Formula  Method  Remark  Allen–Feldman (AF) thermal conductivity at T = 300 K [W/m·K]  D_th at 300 K [mm²/s]
amorphous Ge26Si18Te19Se37  r2SCAN+rVV10  a learned potential made the glass; this method failed its lab check; its conductivities tend to be low  0.151  0.118
amorphous Ge41Si25Se29S5  r2SCAN+rVV10  a learned potential made the glass; this method failed its lab check; its conductivities tend to be low  0.244  0.161
amorphous Si0.95Mg0.05O1.517N0.289  r2SCAN+rVV10  a learned potential made the glass; the cells have voids; this method failed its lab check; its conductivities tend to be low  0.957  0.545
amorphous Hf0.53Al0.34Sr0.13O0.746N0.636  r2SCAN+rVV10  a learned potential made the glass; this method failed its lab check; its conductivities tend to be low  0.687  0.304
amorphous Ge29Sb18S53  r2SCAN+rVV10  a learned potential made the glass; this method failed its lab check; its conductivities tend to be low  0.197  0.135
amorphous Hf0.7Al0.25Si0.05O0.75N0.75  r2SCAN+rVV10  a learned potential made the glass; this method failed its lab check; its conductivities tend to be low  0.757  0.317
amorphous 94.2SiO2·5.8Y2O3  r2SCAN+rVV10  a learned potential made the glass; the cells have voids; this method failed its lab check; its conductivities tend to be low  0.853  0.492
amorphous 29.9Ga2O3·57.1SnO2·13ZnO  r2SCAN+rVV10  a learned potential made the glass; this method failed its lab check; its conductivities tend to be low  0.874  0.338
amorphous Si0.73Y0.27O0.782N0.722  r2SCAN+rVV10  a learned potential made the glass; this method failed its lab check; its conductivities tend to be low  0.898  0.430
amorphous 38.9Al2O3·31.9SiO2·29.2CaO  r2SCAN+rVV10  a learned potential made the glass; this method failed its lab check; its conductivities tend to be low  1.03  0.485
amorphous Ga13Te69Se18  r2SCAN+rVV10  a learned potential made the glass; this method failed its lab check; its conductivities tend to be low  0.139  0.117
amorphous 65TiO2·35ZrO2  r2SCAN+rVV10  a learned potential made the glass; this method failed its lab check; its conductivities tend to be low  1.13  0.431
amorphous Si11Se89  r2SCAN+rVV10  a learned potential made the glass; this method failed its lab check; its conductivities tend to be low  0.127  0.101
amorphous 48.8Al2O3·40SiO2·11.2B2O3  r2SCAN+rVV10  a learned potential made the glass; this method failed its lab check; its conductivities tend to be low  1.07  0.503
amorphous 46.7Al2O3·28La2O3·12.1Y2O3·13.1TiO2  r2SCAN+rVV10  a learned potential made the glass; this method failed its lab check; its conductivities tend to be low  0.846  0.377
amorphous 65SnO2·22GeO2·13ZnO  r2SCAN+rVV10  a learned potential made the glass; this method failed its lab check; its conductivities tend to be low  0.712  0.298
amorphous 70.5SiO2-10.4CaO-13.2Na2O-5.9MgO (mol%)  r2SCAN+rVV10  a learned potential made the glass; this method failed its lab check; its conductivities tend to be low  0.818  0.422
amorphous Ge15As35Se50  r2SCAN+rVV10  a learned potential made the glass; this method failed its lab check; its conductivities tend to be low  0.153  0.112
amorphous Sn46Ga35Zn19 oxide  r2SCAN+rVV10  a learned potential made the glass; this method failed its lab check; its conductivities tend to be low  0.856  0.333
amorphous Ge12Sb22Se13S53  r2SCAN+rVV10  a learned potential made the glass; this method failed its lab check; its conductivities tend to be low  0.162  0.121